First-principles data

rSCAN gives Ni2Au (I4/mmm) (remark: another spin order may be lower) a total magnetic moment of 1.32 μB/formula unit.